Simulation summary

r2SCAN predicts that EuSnTeO₆ (P312) has a 2p-projected electron count per O site in the occupied bands of 4.8 and a barycentre of the filled part of the O 2p band referenced to the Fermi energy of -5.68 eV.